DFT results

r²SCAN predicts that CoHfRhZr (space group F-43m) has a colour parameter L* of 74, a colour parameter a* of 3, a CIELAB yellow-blue coordinate b* of 5 and a CIELAB chroma C* of 6. r²SCAN predicts that NiSc₆Sn₂ (space group P-62m) has a colour parameter L* of 71, a colour parameter a* of -6, a CIELAB yellow-blue coordinate b* of 0.00 and a CIELAB chroma C* of 6. r2SCAN+rVV10 gives Pd2IrSe6 (space group C2/m) a colour parameter L* of 80, a colour parameter a* of 1, a CIELAB yellow-blue coordinate b* of 2 and a CIELAB chroma C* of 2. r²SCAN predicts that AgNScY₂ (space group P4/mmm) has a colour parameter L* of 71, a colour parameter a* of -10, a CIELAB yellow-blue coordinate b* of 2 and a CIELAB chroma C* of 11. r²SCAN predicts that AlCoPdTi (space group F-43m) has a colour parameter L* of 75, a colour parameter a* of 2, a CIELAB yellow-blue coordinate b* of 0.00 and a CIELAB chroma C* of 2. r²SCAN predicts that CaSc4Au5 (space group P4/mmm) has a colour parameter L* of 68, a colour parameter a* of 11, a CIELAB yellow-blue coordinate b* of 11 and a CIELAB chroma C* of 16. r²SCAN gives Rh3In2Se2 (space group R-3m) a colour parameter L* of 73, a colour parameter a* of -2, a CIELAB yellow-blue coordinate b* of 5 and a CIELAB chroma C* of 5. r²SCAN gives Ge₂IrPd (space group Pmn2₁) a colour parameter L* of 76, a colour parameter a* of -1, a CIELAB yellow-blue coordinate b* of 0.00 and a CIELAB chroma C* of 1. r²SCAN predicts that Au₅Sn₆ (space group C2/m) has a colour parameter L* of 90, a colour parameter a* of 0.00, a CIELAB yellow-blue coordinate b* of 1 and a CIELAB chroma C* of 1. r²SCAN gives SrAl12 (space group I4/mmm) a colour parameter L* of 94, a colour parameter a* of 0.00, a CIELAB yellow-blue coordinate b* of -1 and a CIELAB chroma C* of 1. r²SCAN gives CoCrHf (space group Imma) a colour parameter L* of 80, a colour parameter a* of -1, a CIELAB yellow-blue coordinate b* of 0.00 and a CIELAB chroma C* of 1. r²SCAN gives NiCu2Au (space group I4/mmm) a colour parameter L* of 84, a colour parameter a* of -1, a CIELAB yellow-blue coordinate b* of 5 and a CIELAB chroma C* of 5. r²SCAN predicts that Lu₅Sn₃ (space group P6₃/mcm) has a colour parameter L* of 78, a colour parameter a* of -1, a CIELAB yellow-blue coordinate b* of 3 and a CIELAB chroma C* of 3. r²SCAN predicts that AgGa2S4 (space group P-42m) has a colour parameter L* of 39, a colour parameter a* of 4, a CIELAB yellow-blue coordinate b* of -7 and a CIELAB chroma C* of 8. r²SCAN gives Al₃Cu₂HfPdZr₂ (space group Amm2) a colour parameter L* of 77, a colour parameter a* of 0.00, a CIELAB yellow-blue coordinate b* of 1 and a CIELAB chroma C* of 1. r²SCAN predicts that TiVN (space group P21/c) has a colour parameter L* of 79, a colour parameter a* of -1, a CIELAB yellow-blue coordinate b* of 1 and a CIELAB chroma C* of 2. r²SCAN predicts that Pd₂SnTe (space group P-6m2) has a colour parameter L* of 81, a colour parameter a* of 2, a CIELAB yellow-blue coordinate b* of 5 and a CIELAB chroma C* of 5. r2SCAN+rVV10 gives CoPt3Te8 (space group C2/m) a colour parameter L* of 82, a colour parameter a* of -2, a CIELAB yellow-blue coordinate b* of 2 and a CIELAB chroma C* of 3. r²SCAN gives BaNi₅Sb₂ (space group Immm) a colour parameter L* of 75, a colour parameter a* of 4, a CIELAB yellow-blue coordinate b* of 8 and a CIELAB chroma C* of 9. r²SCAN predicts that HfScW₄ (space group F-43m) has a colour parameter L* of 82, a colour parameter a* of -3, a CIELAB yellow-blue coordinate b* of -2 and a CIELAB chroma C* of 3. r²SCAN predicts that CaCoP (space group C2/m) has a colour parameter L* of 72, a colour parameter a* of -1, a CIELAB yellow-blue coordinate b* of 6 and a CIELAB chroma C* of 6. r²SCAN predicts that Co₃Si₄ (space group Pnma) has a colour parameter L* of 74, a colour parameter a* of 2, a CIELAB yellow-blue coordinate b* of 2 and a CIELAB chroma C* of 3. r²SCAN predicts that Ag₃F (space group P2₁/m) has a colour parameter L* of 80, a colour parameter a* of -2, a CIELAB yellow-blue coordinate b* of 32 and a CIELAB chroma C* of 32. r²SCAN predicts that CaCu₄Ge₂Sr (space group P-6m2) has a colour parameter L* of 75, a colour parameter a* of 6, a CIELAB yellow-blue coordinate b* of 8 and a CIELAB chroma C* of 10.